At the DFT (r2SCAN) level, a (010)-oriented surface of AgAlTeS in Cc, #9 shows an E_vac − E_VBM of 5.66 eV.

At the r2SCAN+rVV10 level, the (100) surface of rock-salt PbSe in Fm-3m shows an E_vac − E_VBM of 4.59 eV.

At the sX-LDA level, a (010)-oriented surface of CuSnBiTe3 in P2_1/m, #11 (d_slab = 4.2 Å) (remark: doubtful: this k-mesh is coarse for a metal) shows an E_vac − E_VBM of 5.24 eV.

At the hybrid DFT (HSE06) level, the (101) surface of Hf2Pd2InBi in I-42d (ending in half a plane of Pd over HfBi, Pd and HfIn, from the bulk band edges) shows an E_vac − E_VBM of 4.09 eV.

According to r2SCAN+D3(BJ), a nanosheet of Sb2SSe2 (bilayer, one layer rotated by 180°, Se directly above S) has an E_vac − E_VBM of 5.33 eV.

According to DFT (r2SCAN), a (110)-oriented surface of DyAlO3 (dysprosium aluminate) in Pnma, #62 (outermost layer O, subsurface half a plane of O and Dy, from the bulk band edges) (remark: 4f levels left out) has an E_vac − E_VBM of 7.08 eV.

At the DFT (PBEsol) level, a (11-20)-oriented surface of MgPb3SnS5 in R3m, #160 (d_slab = 8.1 Å) (remark: doubtful: the cells may differ in a second way, such as a distortion that only some of them made, so their differences needn't come from the stated change) shows an E_vac − E_VBM of 4.64 eV.

According to DFT (r2SCAN), the (11-1) surface of α-Zn2V2O7 in C2/c (ending in O over O and ZnO, from the bulk band edges) has an E_vac − E_VBM of 7.39 eV.